Computed values

Sr2Pd4Zn3Ge (strontium palladium zinc germanide) (P-4m2, #115) / r²SCAN / Ge 4p orbital occupancy per atom 3.3 / occupied Ge 4p band centre relative to E_F -2.97 eV
Cs2Cd2SnTe4 (cesium cadmium tin telluride) (C2/m, #12) / r2SCAN+rVV10 / Sn 5p orbital occupancy per atom 1.9 / Te 5s orbital occupancy per atom 1.9 / centroid of the occupied Te 5s PDOS (E_VBM = 0) -10.83 eV / Te 5p orbital occupancy per atom 4.9 / centroid of the occupied Te 5p PDOS (E_VBM = 0) -2.11 eV
Ag-Zn-Al compound Ag4ZnAl7 (P-3m1, #164) / r²SCAN / Ag 4d orbital occupancy per atom 9.8 / occupied Ag 4d band centre relative to E_F -5.85 eV / Zn 3d orbital occupancy per atom 9.9 / occupied Zn 3d band centre relative to E_F -7.86 eV / Al 3p orbital occupancy per atom 2.3 / occupied Al 3p band centre relative to E_F -4.22 eV
Mn8Si2B3 (Pmmn, #59) / r²SCAN / Mn 3d orbital occupancy per atom 5.8 / occupied Mn 3d band centre relative to E_F -2.61 eV / Si 3p orbital occupancy per atom 3.2 / occupied Si 3p band centre relative to E_F -4.15 eV / B 2p orbital occupancy per atom 2.8 / occupied B 2p band centre relative to E_F -4.58 eV
Sc-Ti-In compound Sc2TiIn3 (Cmmm, #65) / r²SCAN / In 5p orbital occupancy per atom 2.5 / occupied In 5p band centre relative to E_F -2.75 eV
LiPdH (P4/mmm) / r²SCAN / Pd 4d orbital occupancy per atom 9.5 / occupied Pd 4d band centre relative to E_F -3.41 eV / H 1s orbital occupancy per atom 1.2 / occupied H 1s band centre relative to E_F -7.17 eV
Ti2V4Ga3N3 (titanium vanadium gallium nitride) (C2/c, #15) / r²SCAN / Ti 3d orbital occupancy per atom 2.7 / occupied Ti 3d band centre relative to E_F -2.90 eV / V 3d orbital occupancy per atom 3.8 / occupied V 3d band centre relative to E_F -2.45 eV / Ga 4s orbital occupancy per atom 1.2 / occupied Ga 4s band centre relative to E_F -6.73 eV
Yb2Cu(BO3)2 (C2/m) / r²SCAN / Yb 5d orbital occupancy per atom 0.9 / occupied Yb 5d band centre relative to E_F -6.23 eV / Yb 4f orbital occupancy per atom 13.5 / occupied Yb 4f band centre relative to E_F -0.93 eV / Cu 3d orbital occupancy per atom 9.7 / occupied Cu 3d band centre relative to E_F -1.82 eV
TaOsSb (tantalum osmium antimonide) (F-43m, #216) / r²SCAN / Ta 5d orbital occupancy per atom 3.9 / centroid of the occupied Ta 5d PDOS (E_VBM = 0) -2.31 eV / Os 5d orbital occupancy per atom 7.2 / centroid of the occupied Os 5d PDOS (E_VBM = 0) -2.62 eV / Sb 5s orbital occupancy per atom 1.5 / centroid of the occupied Sb 5s PDOS (E_VBM = 0) -10.39 eV
CsTa(PO4)2 (C2/m) / r²SCAN / Cs 5p orbital occupancy per atom 6.0 / centroid of the occupied Cs 5p PDOS (E_VBM = 0) -5.17 eV / Ta 5d orbital occupancy per atom 2.3 / centroid of the occupied Ta 5d PDOS (E_VBM = 0) -4.83 eV / P 3p orbital occupancy per atom 1.1 / centroid of the occupied P 3p PDOS (E_VBM = 0) -4.98 eV
Sr3ZnSi2 (strontium zinc silicide) (P2_1/c, #14) / r²SCAN / Zn 3d orbital occupancy per atom 10 / centroid of the occupied Zn 3d PDOS (E_VBM = 0) -7.03 eV / Si 3p orbital occupancy per atom 4.3 / centroid of the occupied Si 3p PDOS (E_VBM = 0) -0.97 eV
Mn3Rh4Sn (I4/mmm) / r²SCAN / Mn 3d orbital occupancy per atom 5.5 / occupied Mn 3d band centre relative to E_F -2.55 eV / Rh 4d orbital occupancy per atom 8.5 / occupied Rh 4d band centre relative to E_F -2.39 eV / Sn 5s orbital occupancy per atom 1.3 / occupied Sn 5s band centre relative to E_F -8.41 eV